Calculated properties

Crystal	Symmetry	Theory	Volume [Å³ per atom]
CsZnH3	No. 71	r²SCAN+rVV10	21